{"formula": "YIn2AlP4", "sg": "No. 139", "xc": "DFT-PBEsol", "energy of formation [eV per atom]": -0.42}
{"formula": "MnMoF6", "sg": "No. 2", "xc": "r2SCAN+U", "energy of formation [eV per atom]": -2.83}
{"formula": "Au6Sn2Sb", "sg": "No. 12", "xc": "DFT-r2SCAN", "energy of formation [eV per atom]": 0.00}
{"formula": "Cu2IrAg", "sg": "No. 47", "xc": "DFT-PBEsol", "energy of formation [eV per atom]": 0.21}
{"formula": "CaYNi4Sn2", "sg": "P-6m2", "xc": "DFT-r2SCAN", "energy of formation [eV per atom]": -0.40}
{"formula": "Ba2VN3", "sg": "No. 64", "xc": "DFT-r2SCAN", "energy of formation [eV per atom]": -1.30}
{"formula": "Nb(AsF6)F4", "sg": "P-1", "xc": "r2SCAN+rVV10", "energy of formation [eV per atom]": -2.81}
{"formula": "Zn2Si2P3As", "sg": "C2", "xc": "r2SCAN+D4", "remark": "doubtful: it includes the strain energy of another functional's geometry", "energy of formation [eV per atom]": -0.37}
{"formula": "Zr4Ni5Au3Sn4", "sg": "No. 215", "xc": "optB88-vdW", "remark": "doubtful: it includes the strain energy of another functional's geometry", "energy of formation [eV per atom]": -0.40}
{"formula": "Zr3Ni2In3", "sg": "P-62m", "xc": "DFT-r2SCAN", "energy of formation [eV per atom]": -0.46}
{"formula": "BaAl2S4", "sg": "No. 97", "xc": "rSCAN", "remark": "doubtful: it includes the strain energy of another functional's geometry", "energy of formation [eV per atom]": -1.74}
{"formula": "TiZr2S5Se", "sg": "No. 8", "xc": "TM", "remark": "doubtful: it includes the strain energy of another functional's geometry", "energy of formation [eV per atom]": -1.52}
{"formula": "V2WMn3", "sg": "No. 123", "xc": "DFT-r2SCAN", "energy of formation [eV per atom]": -0.05}
{"formula": "Sr3InO", "sg": "No. 12", "xc": "r2SCAN+rVV10", "energy of formation [eV per atom]": -1.34}
{"formula": "In6NSb5", "sg": "Pmm2", "xc": "PET-OMAD-S (machine-learned potential)", "energy of formation [eV per atom]": 0.05}
{"formula": "Cs3Bi2Br9", "sg": "P-3m1", "xc": "r2SCAN+rVV10", "energy of formation [eV per atom]": -1.42}